First-principles data

When CuAu$_{2}$F$_{12}$ [No. 15] is calculated with r2SCAN, the elastic constant (C44) is 12.8 GPa, the elastic constant (C55) is 15.6 GPa, the elastic constant (C66) is 11.1 GPa, the elastic constant (C15) is 2.2 GPa, the elastic constant (C25) is -0.8 GPa and the elastic constant (C35) is -0.3 GPa.

When ordered Rb$_{2}$AgSb$_{0.5}$As$_{0.5}$ [No. 38] is calculated with r2SCAN+rVV10, the bulk over shear modulus is 2.39, the longitudinal sound speed is 2.64 km/s, the transverse sound speed is 1.37 km/s, the mean sound speed is 1.53 km/s, the Debye temperature is 140 K and the minimum lattice thermal conductivity is 0.28 W/(m K).

When NaNiAsO$_{4}$ [No. 148] is calculated with r2SCAN+U, the field gradient Vzz (Na) is -1.77 ×10²¹ V/m², the field gradient's asymmetry (Na) is 0.00, the quadrupole coupling size (Na) is 4.44 MHz, the highest NQR line (Na) is 2.22 MHz, the field gradient Vzz (Ni) is -0.121 ×10²¹ V/m² and the field gradient's asymmetry (Ni) is 0.04.

When ZnAs$_{2}$O$_{4}$ (zinc metaarsenite) [No. 135] is calculated with r2SCAN, the vibrational free energy (50 K) is 61 meV/atom, the vibrational free energy (100 K) is 59 meV/atom, the vibrational free energy (200 K) is 48 meV/atom, the vibrational free energy (298 K) is 28 meV/atom, the vibrational free energy (600 K) is -68 meV/atom and the vibrational free energy (1000 K) is -251 meV/atom.

When LuB2C [Pbam] is calculated with r2SCAN, the absorption of a small sphere in water (400 to 700 nm) is 24 μm²/μm³ and the absorption of a small sphere in water (700 to 1350 nm) is 8.9 μm²/μm³.

When the magnesium (0001)/ML zirconium nitride chloride contact is calculated with r2SCAN+rVV10, the unrelaxed work of separation is 0.240 J/m², the spacing is 3.53 Å, the work function of the contact is 3.91 eV and the change of vacuum level on adding the sheet is 0.807 eV.

We ran vdW-DF2 on Sr$_{4}$Ag [No. 221] (remark: doubtful) and found that its density of states within about 0.2 eV of the Fermi level is 0.822 states/eV per atom.

We ran r2SCAN+U on BaYFeO$_{4}$ [No. 62] and found that its electrons per atom (filled shells, Ba 5p) is 5.9, its band centre from the valence band top (filled shells, Ba 5p) is -11.05 eV, its electrons per atom (filled shells, Y 4d) is 1.3, its band centre from the valence band top (filled shells, Y 4d) is -2.74 eV, its electrons per atom (filled shells, Fe 3d) is 5.7 and its band centre from the valence band top (filled shells, Fe 3d) is -5.44 eV.

We ran r2SCAN on Sr2Ni3Ge5 [Ibam] and found that its unscreened plasma energy of free electrons is 3.62 eV, its least unscreened plasma energy over polarisations is 3.34 eV, its lowest plasmon is 14.63 eV, its plasmonic quality −ε1/ε2 at 633 nm is 0.31, its sunlight absorbed by an opaque piece is 41 % and its daylight through a 10 nm film is 37 %.

When rhombohedral antimony triselenide is calculated with r2SCAN, the electron-phonon coupling λ with 0.05 holes per atom in r2SCAN is 0.585, the logarithmic mean energy of the phonons that couple with 0.05 holes per atom in r2SCAN is 7.6 meV, the superconducting temperature by anisotropic theory with 0.05 holes per atom in r2SCAN is 1.9 K and the superconducting temperature with 0.05 holes per atom in r2SCAN is 1.7 K.

We ran r2SCAN+rVV10 on ordered Ba$_{0.5}$Sr$_{0.5}$S [No. 194] and found that its gap slope with pressure is -23.9 meV/GPa, its theoretical gap slope with log volume is 1.18 eV, its theoretical least direct gap slope with log volume is 1.03 eV and its hydrostatic bulk modulus is 49.2 GPa.

We ran r2SCAN on Sn$_{4}$PbSeTe$_{4}$ [No. 160] and found that its lowest optical phonon at the zone centre (negative if imaginary) is 29.52 cm⁻¹.